We ran GGA-PBEsol on MgScS2I (space group I-4m2) and found that its lowest zone-center optical phonon frequency (negative if imaginary) is 48.32 cm^-1.
We ran r²SCAN on hexagonal TaVC₂ (space group P6̄m2) and found that its lowest zone-center optical phonon frequency (negative if imaginary) is 130.9 cm^-1.
When w-AlN (lattice fixed to that of GaN) is calculated with SevenNet-0 (machine-learned potential), the lowest zone-center optical phonon frequency (negative if imaginary) is 229.8 cm^-1.
We ran GGA-PBEsol on tetragonal LiBSiO₄ (space group I4̄) (+1.6% isotropic strain within the (001) plane) and found that its lowest zone-center optical phonon frequency (negative if imaginary) is 254.0 cm^-1, its direction-averaged lattice contribution to the thermal conductivity at 300 K is 19.48 W/(m K), its lattice thermal conductivity κ_⊥ (normal to c) at 300 K is 20.56 W/(m K), its c-axis κ_lat at 300 K is 17.32 W/(m K) and its average lattice thermal conductivity of the isotopically pure crystal at 300 K is 19.82 W/(m K).